| formula | symmetry | system | theory | remark | result |
|---|---|---|---|---|---|
| AlGa$_5$P$_2$As$_4$ | R3 | uniaxial strain ∥ [1$\bar{1}$00]: +1.2% | r²SCAN | without LO-TO splitting | highest-frequency Γ mode without LO–TO splitting 408 cm^-1 |
| CaB$_2$C$_6$ | Fmm2 | - | r²SCAN | - | calcium phonon band centre 169 cm^-1; boron phonon band centre 855 cm^-1; carbon phonon band centre 833 cm^-1 |
| ULi$_2$F$_5$ | Pmmn | - | r2SCAN+U | - | distance to the convex hull 82 meV/atom; mass per unit volume 5.68 g/cm3 |
| W$_3$HfO$_8$ | P3m1 | - | r2SCAN+U | - | modulus of rigidity (G) 119 GPa; E-modulus 302 GPa |